Computed values

| crystal | method | remark | result |
|---|---|---|---|
| BiTeCl on BiClTe | HSE06 with r2SCAN's spin-orbit shift | - | theoretical band gap Eg of BiClTe 1.54 eV; theoretical band gap Eg of BiTeCl 1.54 eV |
| 2D heterostructure MoO3/MoSi2N4 | HSE06 with r2SCAN's spin-orbit shift | unreliable, as it has next to no gap | theoretical band gap Eg of MoSi2N4 2.396 eV; theoretical band gap Eg of MoO3 3.037 eV |